Calculated properties

MgZrRhCu [F-43m] by rSCAN -> cell volume V 259.7 Å³, number of formula units Z 4, volume per atom 16.23 Å³
YIrFeB2 [I-4m2] by MACE-MPA-0 (machine-learned potential) -> cell volume V (Z = 2) 134.1 Å³, volume per atom 13.41 Å³
K3Fe2Cl9 [R3m] by r2SCAN+U+rVV10 -> cell volume V (hexagonal axes, 42 atoms) 1048 Å³
AgZnVS3O [P1] by PBEsol+U (remark: doubtful: this method may have relaxed the cell to another structure than the given one) -> cell volume V 141.4 Å³, number of formula units Z 1
ZrSnS4 [I-4m2] by PET-OMat-S (machine-learned potential) -> cell volume V (12 atoms) 318.3 Å³, volume per atom 26.53 Å³
γ′-TaCo3 by PBE -> cell volume V 47.86 Å³, number of formula units Z 1
Ga2In2AsSb3 [Pm] by PBEsol -> cell volume V (8 atoms) 239.9 Å³
Be35WSe36 [P3m1] by r2SCAN -> cell volume V (72 atoms) 1258 Å³
LaLuAl2O6 [I-42m] by PBE -> cell volume V 213.3 Å³, number of atoms in the cell 20, volume per atom 10.67 Å³
Sn2GeAs4 [P2_1/m] by PBE -> cell volume V 442.4 Å³, number of atoms in the cell 14
HfZrO4 [P-4m2] by r2SCAN -> cell volume V 66.68 Å³, number of atoms in the cell 6
CaCN2 [R-3m] by r2SCAN -> cell volume V (hexagonal axes) 174.4 Å³, number of atoms in the cell 12, volume per atom 14.54 Å³
ZnScO [P3] by r2SCAN -> cell volume V (Z = 24) 1004 Å³
ZrCuGe [P4/nmm] by r2SCAN -> cell volume V 97.64 Å³, number of formula units Z 2
cubic barium chloride by PBE+D3(BJ) -> cell volume V 387.3 Å³, number of atoms in the cell 12
YMg11In [C2/m] by r2SCAN -> cell volume V (Z = 2) 607.6 Å³, volume per atom 23.37 Å³
Sr2CoVO6 [P4/mmm] by PET-OMat-S (machine-learned potential) -> cell volume V 118.3 Å³, number of atoms in the cell 10
TiCuSb [I4/mmm] by r2SCAN -> cell volume V (12 atoms) 206.9 Å³, volume per atom 17.24 Å³
B4As4S7 [P-1] by r2SCAN+rVV10 -> cell volume V 615.0 Å³, number of atoms in the cell 30, volume per atom 20.50 Å³
AgCuAl2 [R3m] by HSE06 -> cell volume V (hexagonal axes) 183.2 Å³, number of atoms in the cell 12
Fe3AlSi2 [P4/mmm] by PET-OMat-S (machine-learned potential) -> cell volume V 65.14 Å³, number of formula units Z 1
Li5YS4 [Immm] by r2SCAN+rVV10 -> cell volume V 365.2 Å³, number of formula units Z 2
NiAl3Ge3 [P-3m1] by r2SCAN -> cell volume V 1334 Å³, number of atoms in the cell 70
CaO2 [P42/mnm] by r2SCAN -> cell volume V (Z = 2) 77.58 Å³
In2GaAlAs4 [Pm] by optB88-vdW -> cell volume V (8 atoms) 214.2 Å³
SrRuCoO6 [P-31m] by PBEsol -> cell volume V 231.1 Å³, number of atoms in the cell 18
BaNiGe3 [Fmm2] by r2SCAN -> cell volume V 405.2 Å³, number of atoms in the cell 20, volume per atom 20.26 Å³
cuprous ferrite [C2/m] by PBEsol -> cell volume V 87.38 Å³, number of formula units Z 2
ZrVSi2 [Immm] by PBEsol -> cell volume V 122.4 Å³, number of atoms in the cell 8, volume per atom 15.30 Å³
Hg7S2Se3Te2 [R3m] by r2SCAN+rVV10 -> cell volume V (hexagonal axes) 1242 Å³, number of formula units Z 3
MnPt2Zn6 [C2/m] by r2SCAN -> cell volume V (18 atoms) 255.6 Å³
FeAlVO5 [C2/c] by r2SCAN+U -> cell volume V 371.2 Å³, number of atoms in the cell 32